First-principles data

compound & space group & system & theory & remark & result \\
\hline
aluminum molybdenum oxide AlMoO$_3$ & P2$_1$/m & calculated at 300 K & r²SCAN+U & - & lattice component of thermal conductivity (κ$_l$) 29 W/(m K); isotopically pure lattice thermal conductivity 31 W/(m K); κ$_L$ at 100 nm grain size 14 W/(m K); lattice contribution to the thermal diffusivity 12 mm²/s; isochoric volumetric heat capacity 2.45 MJ/(m³ K); heat-capacity-weighted anharmonic linewidth (% of frequency) 0.86 \\
As$_2$Ge$_3$P(20-1) & C2/m & top layer P, then 2 As, from the bulk band edges & hybrid DFT (HSE06) & - & E$_{vac}$ − E$_{CBM}$ 3.94 eV \\
B$_3$Ca$_5$FO$_9$ & Cm & - & DFT (r2SCAN) & - & elastic tensor component C$_{11}$ 161 GPa; elastic tensor component C$_{12}$ 66.1 GPa; elastic tensor component C$_{13}$ 76.4 GPa; elastic tensor component C$_{22}$ 162 GPa; elastic tensor component C$_{23}$ 55.9 GPa; elastic tensor component C$_{33}$ 147 GPa \\
bismuth scandium oxide BiScO$_3$ & Pnma & - & DFT (r2SCAN) & - & magnetization M 0.00 μ_B/atom \\
scandium niobium silicide ScNb$_2$Si$_2$ & P4/mbm & - & DFT (r2SCAN) & - & cell volume per atom 16.4 A^3/atom \\
Cr-Ni-Al compound CrNi$_2$Al$_3$ & P4/mmm & (001) in-plane biaxial strain of -1% & DFT (r2SCAN) & not the ground state & cell volume per atom 12.4 A^3/atom \\
La$_2$O$_5$Si & P2$_1$/c & - & PBE0 & - & magnetization M 0.00 μ_B/atom \\
O$_4$Se$_3$Sm$_4$ & Amm2 & CB electrons & hybrid DFT (HSE06) & - & 300 K Seebeck coefficient when doped to 1e+18 carriers per cubic centimeter -456 μV/K; 300 K Seebeck coefficient when doped to 1e+19 carriers per cubic centimeter -265 μV/K; 300 K Seebeck coefficient when doped to 1e+20 carriers per cubic centimeter -118 μV/K; 300 K Seebeck coefficient when doped to 1e+21 carriers per cubic centimeter -31 μV/K \\
CaO$_6$RuSrY & Pc & - & DFT (r2SCAN) & - & √⟨u_a²⟩ of Sr at 298 K 0.083 Å; Sr rms displacement from equilibrium along b, ⟨u_b²⟩^(1/2), at 298 K 0.083 Å; rms displacement of Sr along c at 298 K 0.084 Å; √⟨u_a²⟩ of Ca at 298 K 0.090 Å; Ca rms displacement from equilibrium along b, ⟨u_b²⟩^(1/2), at 298 K 0.085 Å; rms displacement of Ca along c at 298 K 0.095 Å \\
Ba2PdGaAl6 & R-3m & - & DFT (r2SCAN) & - & average Ba Bader charge 1.18 e; average Pd Bader charge -3.65 e; average Ga Bader charge -1.12 e; average Al Bader charge 0.40 e \\
Y-Sc-Ir compound YSc$_5$Ir$_6$ & Cmmm & - & DFT (r2SCAN) & - & interband part of Im ε(ω) at a photon energy of 3 eV 6.5; interband part of Im ε(ω) at a photon energy of 5 eV 17 \\
In in place of Si at the interface of MoSi2(110) on Si(111) & - & 1.95×10¹⁴ per cm² & hybrid DFT (HSE06) & an idealized interface; the same calculation in r2SCAN failed its lab check & Schottky barrier height for electrons, φ$_{Bn}$ 0.50 eV; Schottky barrier height to p-type material, φ$_{Bp}$ 0.65 eV \\